Within GFN1-xTB (tight binding), ordered Ga$_{0.25}$Al$_{0.75}$P$_{0.5}$As$_{0.5}$ (space group Pm) is found to have a cell volume of 174.2 Å³ and a number of atoms in the cell of 8.
In$_{3}$AlGaN$_{2}$Sb$_{3}$ (space group Cm) was studied in PET-MAD-S 1.6 (machine-learned potential), where its cell volume V equals 459.7 Å³ and its number of atoms in the cell equals 20.
Within r2SCAN+rVV10, α-BiI is found to have a conventional cell volume (Z = 16) of 1288 Å³.
Rb2Pb2Si4O11 (space group C2) was studied in DFT (r2SCAN), where its volume of the conventional unit cell (38 atoms) equals 659.3 Å³.
Within DFT (PBEsol), Hf$_{5}$Sb$_{4}$ (space group I4/m) is found to have a unit cell volume (18 atoms) of 432.0 Å³.
UPt3 (space group P63/mmc) was studied in DFT (PBEsol), where its cell volume V (Z = 2) equals 138.1 Å³.
AuPd2Zn (space group I4/mmm) was studied in PET-OMAD-S (machine-learned potential), where its unit-cell volume (Z = 2) equals 118.7 Å³.
Within MACE-MPA-0 (machine-learned potential), SnTiO$_{3}$ (space group Amm2) is found to have a unit cell volume (10 atoms) of 136.5 Å³ and a volume per atom of 13.65 Å³.
Rb2NaRuF6 (space group Fm-3m) was studied in DFT (PBEsol), where its unit-cell volume equals 613.1 Å³, its number of atoms in the cell equals 40 and its volume per atom equals 15.33 Å³.
WSb2 (space group I4/mcm) was studied in MACE-MPA-0 (machine-learned potential), where its cell volume V equals 254.5 Å³ and its number of formula units Z equals 4.
Within r2SCAN+rVV10, SnSb$_{3}$ (space group Pmm2) is found to have a cell volume V of 117.5 Å³ and a number of atoms in the cell of 4.
CaIn$_{5}$N$_{2}$ (space group P$\bar{3}$m1) was studied in r2SCAN+rVV10, where its unit cell volume equals 319.4 Å³ and its number of atoms in the cell equals 16.
FeMn$_{3}$ (space group Pmmm) was studied in DFT (PBEsol) (remark: doubtful), where its volume of the unit cell (4 atoms) equals 40.88 Å³ and its volume per atom equals 10.22 Å³.
Hg2PdCu3 (space group P-3m1) was studied in r2SCAN+SOC, where its cell volume equals 89.76 Å³ and its number of atoms in the cell equals 6.
NiPS3 (space group C2/m) was studied in rev-vdW-DF2, where its cell volume V equals 362.2 Å³ and its number of atoms in the cell equals 20.
Within DFT (r2SCAN), Ba4SbICl4 (space group Cm) is found to have a unit-cell volume of 779.5 Å³ and a number of formula units Z of 2.
Within rev-vdW-DF2, AgAuS (space group P2$_{1}$/m) is found to have a unit cell volume of 134.2 Å³ and a number of formula units Z of 2.
SrGe3Si4 (space group P-3m1) was studied in DFT (r2SCAN), where its conventional cell volume (Z = 2) equals 359.2 Å³ and its volume per atom equals 22.45 Å³.
NaCl-type CdS was studied in WC, where its conventional cell volume (8 atoms) equals 157.7 Å³.
CSe$_{2}$ (space group Pbcn) was studied in r2SCAN+D3(BJ), where its unit cell volume (12 atoms) equals 356.4 Å³.
Within r2SCAN+D3(BJ), Zn$_{2}$Sn$_{3}$O$_{8}$ (space group C2/m) is found to have a cell volume of 318.0 Å³ and a number of atoms in the cell of 26.
Within DFT (r2SCAN), CaPbF6 (space group R-3) is found to have a volume of the unit cell (hexagonal axes) of 299.9 Å³, a number of formula units Z of 3 and a volume per atom of 12.50 Å³.
Rb$_{3}$Au$_{2}$I (space group Immm) was studied in hybrid DFT (HSE06), where its conventional cell volume equals 573.8 Å³ and its number of formula units Z equals 2.
GdAg$_{2}$ (space group I4/mmm) was studied in BLYP, where its unit cell volume (Z = 2) equals 143.6 Å³ and its volume per atom equals 23.94 Å³.